Within r²SCAN+SOC, a neutral vacant C site (next to 1 Hf, 3 W and 2 Zr) in hafnium zirconium tungsten carbide (HfZrW$_{2}$C$_{4}$) (C2/m) (supercell size: 32 atoms, reference: pure elements) (remark: doubtful: it includes the strain energy of another functional's geometry) is found to have an E$_{form}$ of 0.45 eV. Within BEEF-vdW, a neutral W-on-Ti antisite defect (14-fold site) in intermetallic Ti$_{3}$W (Cmcm) (32-atom cell, W-rich growth conditions) (remark: doubtful: it includes the strain energy of another functional's geometry) is found to have an E$_{form}$ of 0.24 eV. Within GGA-PBEsol, the neutral N interstitial in intermetallic CaFe$_{4}$Al$_{8}$ (C2/m) (supercell size: 26 atoms, reference: pure elements) is found to have an E$_{form}$ of -0.96 eV. Within r²SCAN, a neutral vacant Mo site in gamma-Bi$_{2}$MoO$_{6}$ (μ_Mo at the Mo-rich limit) is found to have an E$_{form}$ of 11.20 eV. Within r²SCAN, a neutral vacant N site (3-fold site) in lithium strontium iron nitride (LiSr$_{2}$Fe$_{2}$N$_{3}$) (C2/c) (supercell size: 32 atoms, reference: pure elements) (remark: doubtful: it includes the strain energy of another functional's geometry) is found to have an E$_{form}$ of 3.11 eV. A neutral vacant Co site in fluorite-type cobalt disilicide (μ_Co at the Co-rich limit) was studied in r²SCAN, where its E$_{form}$ equals 2.02 eV. A neutral S-on-Ni antisite in FeCoNi4S8 (I-4m2) (28-atom cell, from the pure elements) was studied in GGA-PBEsol, where its E$_{form}$ equals 2.66 eV. The neutral Kr interstitial in beryllium zinc telluride (BeZnTe$_{2}$) (Pmc2$_{1}$) (supercell size: 32 atoms, reference: pure elements) was studied in SCAN+rVV10 (remark: doubtful: it includes the strain energy of another functional's geometry), where its E$_{form}$ equals 3.77 eV. Within r²SCAN, a neutral vacant Al site in intermetallic Ca$_{2}$Rh$_{3}$Al (R-3m) (supercell size: 24 atoms, reference: pure elements) is found to have an E$_{form}$ of 3.21 eV. Within r²SCAN, a neutral Ga-on-Sb antisite defect (next to 4 Ga) in indium gallium antimonide (InGa$_{3}$Sb$_{4}$) (Pmm2) (supercell size: 32 atoms, reference: pure elements) is found to have an E$_{form}$ of 1.39 eV. A neutral vacant Sb site in SbS$_{2}$ (C2/m) (μ_Sb at the Sb-rich limit) was studied in r²SCAN+rVV10, where its E$_{form}$ equals 2.11 eV. A neutral As-on-In antisite defect (site 3 of 4) in In$_{4}$Al$_{3}$AsSb$_{6}$ (P1) (supercell size: 28 atoms, reference: pure elements) was studied in DFT-LDA (remark: doubtful: it includes the strain energy of another functional's geometry), where its E$_{form}$ equals 1.40 eV.